Q: What does r2SCAN+rVV10 give for CuICl [P-1, No. 2]?
A: The V/N is 26.6 Å³ per atom.

Q: What does PBEsol give for cesium indium oxide (CsInO$_{2}$) [R-3m, No. 166]?
A: The highest Γ-point phonon frequency of the simulation cell is 447.8 cm⁻¹.